{"compound": "RuAs4", "space_group": "P-1", "method": "SevenNet-l3i5 (machine-learned potential)", "volume of the conventional unit cell [Å³]": 293.5, "number of formula units Z": 3, "volume per atom [Å³]": 19.56}
{"compound": "La2P3", "space_group": "R-3m", "method": "r²SCAN", "cell volume (hexagonal axes) [Å³]": 353.4, "number of atoms in the cell": 15}
{"compound": "IrZrSb", "space_group": "F-43m", "method": "r2SCAN+D3(BJ)+SOC", "unit-cell volume (12 atoms) [Å³]": 250.2}
{"compound": "Cs2RuO4Cl2", "space_group": "R3m", "method": "r²SCAN", "unit-cell volume (hexagonal axes) [Å³]": 811.9, "number of formula units Z": 3}
{"compound": "BeZnS2", "space_group": "I-42d", "method": "HSE", "unit-cell volume (16 atoms) [Å³]": 270.1}
{"compound": "IrBiF6", "space_group": "R-3", "method": "GGA-PBEsol", "volume of the unit cell (hexagonal axes) [Å³]": 360.9, "number of formula units Z": 3}
{"compound": "wurtzite boron phosphide", "method": "DFT-LDA", "cell volume V [Å³]": 45.35, "number of atoms in the cell": 4}
{"compound": "SnInSb", "space_group": "P63mc", "method": "rSCAN", "unit cell volume [Å³]": 180.7, "number of formula units Z": 2}
{"compound": "strontium aluminum niobate", "space_group": "P4/mmm", "method": "GGA-PBEsol", "volume of the conventional unit cell (10 atoms) [Å³]": 119.5}
{"compound": "Au5Cu", "space_group": "P4/mmm", "method": "r²SCAN", "unit cell volume (6 atoms) [Å³]": 99.60}
{"compound": "Ge3Si4C3", "space_group": "Cm", "method": "PET-MAD-S 1.6 (machine-learned potential)", "volume of the conventional unit cell [Å³]": 283.8, "number of formula units Z": 2}
{"compound": "Ni2Ba3O5", "space_group": "Cmmm", "method": "GGA-PBEsol", "cell volume (20 atoms) [Å³]": 312.5}
{"compound": "KNa3Te2", "space_group": "P-4m2", "method": "SCAN", "conventional cell volume (6 atoms) [Å³]": 210.0, "volume per atom [Å³]": 34.99}
{"compound": "InAl3S6", "space_group": "R3", "method": "HSE", "unit cell volume (hexagonal axes) [Å³]": 547.3, "number of atoms in the cell": 30}
{"compound": "pyrite FeS2", "space_group": "Pa-3", "method": "OFR2", "unit cell volume (12 atoms) [Å³]": 155.8, "volume per atom [Å³]": 12.98}
{"compound": "MnVNbH", "space_group": "C2/m", "method": "GGA-PBEsol", "volume of the conventional unit cell (16 atoms) [Å³]": 175.7}
{"compound": "GaIn2P2As", "space_group": "Imm2", "method": "PET-OMat-S (machine-learned potential)", "conventional cell volume (12 atoms) [Å³]": 305.5}
{"compound": "Rb2KAs", "space_group": "Cmcm", "method": "r²SCAN", "unit cell volume (16 atoms) [Å³]": 651.6, "volume per atom [Å³]": 40.73}
{"compound": "lithium metavanadate", "space_group": "P21", "method": "r²SCAN", "unit cell volume (Z = 4) [Å³]": 277.6, "volume per atom [Å³]": 13.88}
{"compound": "TmWO4Cl", "space_group": "P-1", "method": "HSE", "cell volume [Å³]": 238.6, "number of formula units Z": 2}
{"compound": "AlY3", "space_group": "Pm-3m", "method": "GGA-PBEsol", "unit-cell volume (Z = 1) [Å³]": 104.7}
{"compound": "Cu3CTe", "space_group": "Pmmm", "method": "DFT-LDA", "cell volume V [Å³]": 72.33, "number of formula units Z": 1}
{"compound": "Hf2ZrPb3O9", "space_group": "P4/mmm", "method": "rSCAN", "cell volume V [Å³]": 209.8, "number of atoms in the cell": 15}
{"compound": "In3MgBa", "space_group": "I-4m2", "method": "HSE", "cell volume [Å³]": 296.0, "number of atoms in the cell": 10, "volume per atom [Å³]": 29.60}
{"compound": "GaMg5", "space_group": "Cmmm", "method": "r²SCAN", "unit-cell volume (Z = 2) [Å³]": 251.5, "volume per atom [Å³]": 20.96}
{"compound": "Os3RuLa2", "space_group": "R-3m", "method": "GGA-PBEsol", "unit cell volume (hexagonal axes) [Å³]": 335.9, "number of atoms in the cell": 18}
{"compound": "V5Ge3", "space_group": "I4/mcm", "method": "vdW-DF3-opt2", "volume of the conventional unit cell [Å³]": 434.9, "number of formula units Z": 4}
{"compound": "TlSbO3", "space_group": "Fd-3m", "method": "r2SCAN+rVV10", "cell volume (Z = 16) [Å³]": 1182}
{"compound": "Pt6Cd2Si", "space_group": "C2/m", "method": "GGA-PBEsol", "conventional cell volume [Å³]": 298.2, "number of formula units Z": 2}
{"compound": "NaInTe2", "space_group": "I4/mcm", "method": "r2SCAN+rVV10", "cell volume V [Å³]": 493.4, "number of formula units Z": 4}
{"compound": "ZrHfNi2S6", "space_group": "C2/m", "method": "r2SCAN+rVV10", "volume of the conventional unit cell [Å³]": 446.8, "number of atoms in the cell": 20, "volume per atom [Å³]": 22.34}
{"compound": "D022 vanadium trialuminide", "method": "r²SCAN", "conventional cell volume [Å³]": 115.3, "number of atoms in the cell": 8}